{"compound": "ReAu3Cu", "space_group": "C2/c, #15", "method": "PBEsol", "mean distance from the Re site to its 12 nearest neighbours [Å]": 2.794}